First-principles data

formula  symmetry  case  functional  remark  result  experimental value
InMgF₃  #12  conduction electrons  r2SCAN+SOC  -  thermopower S with 1e+18 carriers/cm³ at 900 K -728 μV K⁻¹; thermopower S with 1e+19 carriers/cm³ at 900 K -530 μV K⁻¹; thermopower S with 1e+20 carriers/cm³ at 900 K -333 μV K⁻¹; thermopower S with 1e+21 carriers/cm³ at 900 K -146 μV K⁻¹  -
ZnMgSeS  #160  holes  HSE06+SOC  -  maximum PF/τ at 300 K 5.6 ×10¹⁰ W/(m K² s); maximum PF/τ at 600 K 17 ×10¹⁰ W/(m K² s); maximum PF/τ at 900 K 33 ×10¹⁰ W/(m K² s)  -
CdSnP₂(110)/AlInP₂(112) [zincblende (110)] interface, fit 3  -  -  r2SCAN+rVV10 with HSE06 band edges  not checked against measurements  band offset VBM(CdSnP₂) − VBM(AlInP₂) 0.32 eV; band offset CBM(CdSnP₂) − CBM(AlInP₂) -0.67 eV  -
Cu4SnTe4  P2/m  -  r2SCAN+rVV10  -  V/N 24.6 Å^3/atom  -
crystalline VAlN2 on amorphous ZrO2 with 7 O/nm² between them  -  -  r2SCAN with HSE06 band edges  a learned potential made the glass; doubtful  Schottky barrier height for holes 2.942 eV  -
PdDy₂BaO₅  #127  substitutional K on the Ba site (K(Ba)), at the allowed chemical potentials that minimize its formation energy  r2SCAN with HSE06 band edges  further charges may be stable  defect formation energy of the +1 charge state for E_F at the valence band edge 1.34 eV; defect formation energy of the -1 charge state for E_F at the valence band edge 1.49 eV  -
Pt7SnGe2  I4/mmm  -  DFT (r2SCAN)  -  tin electric field gradient (V_zz) 0.09 ×10²¹ V/m²; Sn-site field-gradient asymmetry parameter 0.00  -
Ni₃BaP₃  #223  -  DFT (r2SCAN)  -  density of states at the Fermi level 0.68 per eV per atom  -
Hf2Pd  I4/mmm  -  the Boltzmann equation for a metal (r2SCAN, scaled by Ziman's formula, with PBEsol's spin-orbit correction)  -  phonon-limited resistivity at 77 K from the Ziman formula (r2SCAN, including any spin-orbit correction) 3.61 uOhm cm  -
Sn₆TeSe₃S₂  #12  -  r2SCAN+rVV10  -  C44 47.6 GPa; C55 15.6 GPa; C66 17.1 GPa; C15 17.3 GPa; C25 1.6 GPa; C35 0.7 GPa  -
Cu₂Au₂YSr  #164  -  DFT (LDA)  -  V/N 20.5 Å^3/atom  -
amorphous Si₀.₆La₀.₂₁Y₀.₁₉O₁.₈  -  -  a learned potential  -  density 3.770 g/cm³; number density (ρ_N) 69.328 atoms/nm³; average cation CN 5.137  -
In₃Ru  #136  +2.4% shear, axes [001] and [110]  DFT-PBEsol  -  calculated energy band gap 0.15 eV  -
ReFr₂F₇  #15  -  DFT (r2SCAN)  -  ΔH_f -2.72 eV/atom  -
AgPt₂Pd₆  #71  -  SevenNet-l3i5 (machine-learned potential)  -  bulk modulus K 174 GPa  -
Mg₃Cu₂Cl₈  #12  -  r2SCAN+rVV10  -  closest Cu–Cl contact distance 2.24 Å; closest Mg–Cl contact distance 2.49 Å  -
orthorhombic gadolinium scandium oxide  -  T/K = 600  DFT (r2SCAN)  -  κ_L 2.1 W m-1 K-1; lattice thermal conductivity without isotope scattering 2.1 W m-1 K-1; κ_lat (grain size 100 nm) 1.8 W m-1 K-1; thermal diffusivity due to phonons 0.68 mm²/s; constant-volume volumetric heat capacity ρc_v 3.11 MJ/(m³ K); anharmonic linewidth/frequency (heat-capacity-weighted, %) 6.5  -
Mg3V2O8  Cmce  W substituting for V, 1 in 4  HISS  doubtful  calculated widest band gap in the vicinity of the Fermi level 3.489 eV  undoped Mg3V2O8 (Cmce): optical gap 3.85 eV (fundamental absorption boundary, optical absorption)
V2CAs2  R-3m  +1.5% biaxial strain in the (0001) plane  PBEsol+DMFT  -  maximum dynamically screened moment of a d shell in the paramagnetic state 0.122 μ_B; largest equal-time local magnetic moment of any d shell 1.778 μ_B; quasiparticle mass enhancement 1/Z 1.159  -
Ni₉Ti₂Ge  #123  -  DFT (r2SCAN)  -  Ge 4p electron count per atom (filled states) 3.1; mean energy of the filled germanium 4p states measured from the Fermi level -5.07 eV  -
bismuth oxytelluride  #139  vacancy on the O sublattice (V(O)), at the allowed chemical potentials that minimize its formation energy  r2SCAN with HSE06 band edges  further charges may be stable  defect formation energy of the +2 charge state for E_F at the valence band edge 0.52 eV  -
GeTeSe₄  #11  -  r2SCAN+rVV10  -  calculated minimum direct energy gap 0.55 eV  -
Mo₅FeY₁₈O₃₆  #147  -  r2SCAN+U  -  V/N 14.1 Å^3/atom  -
Mg2SnGeN4  Pmn21  O on N's site, site 2a at 0 0.67 0.64, in equilibrium with the phases into which the crystal would decompose  r2SCAN with HSE06 band edges  -  formation energy (E_F = E_g/2) 0.83 eV  -